DFT results

r²SCAN + SOC predicts that conduction-band electrons in WO3 (tungstic oxide) [#193] has a Seebeck coefficient at 300 K (doping 1e+18 per cm³) of -393 μV/K, a Seebeck coefficient at 300 K (doping 1e+19 per cm³) of -207 μV/K, a Seebeck coefficient at 300 K (doping 1e+20 per cm³) of -94 μV/K and a Seebeck coefficient at 300 K (doping 1e+21 per cm³) of -32 μV/K.
HSE06 + SOC gives electrons in ZnInAlO4 [Cmcm] a Seebeck coefficient at 300 K (doping 1e+18 per cm³) of -336 μV/K, a Seebeck coefficient at 300 K (doping 1e+19 per cm³) of -154 μV/K and a Seebeck coefficient at 300 K (doping 1e+20 per cm³) of -42 μV/K.
HSE06 + SOC gives holes in Pb4Zr3TiO12 [Pm] a Seebeck coefficient at 300 K (doping 1e+18 per cm³) of 534 μV/K, a Seebeck coefficient at 300 K (doping 1e+19 per cm³) of 337 μV/K, a Seebeck coefficient at 300 K (doping 1e+20 per cm³) of 152 μV/K and a Seebeck coefficient at 300 K (doping 1e+21 per cm³) of 49 μV/K.
r²SCAN + SOC predicts that conduction-band electrons in SnTi2O6 [#162] has a Seebeck coefficient at 300 K (doping 1e+18 per cm³) of -538 μV/K, a Seebeck coefficient at 300 K (doping 1e+19 per cm³) of -341 μV/K, a Seebeck coefficient at 300 K (doping 1e+20 per cm³) of -159 μV/K and a Seebeck coefficient at 300 K (doping 1e+21 per cm³) of -46 μV/K.